Calculated properties

MgInGaTe4 (#82), temperature: 300 | Boltzmann equation in r2SCAN | mean lattice thermal conductivity in r2SCAN at 300 K 3.58 W/(m K) | lattice thermal conductivity in its worst direction at 300 K by the Boltzmann equation in r2SCAN 3.07 W/(m K) | ratio of the best direction's lattice thermal conductivity to the worst's at 300 K by the Boltzmann equation in r2SCAN 1.50 | mean width of the phonons, as a share of their frequency, in r2SCAN at 300 K 1.0 % | share of the lattice thermal conductivity that is tunnelling between modes at 300 K by the Boltzmann equation in r2SCAN 1.00 %